Computed values

- RbCl (R3m): hybrid DFT (HSE06) unit cell volume (hexagonal axes) 442.8 Å³, number of formula units Z 6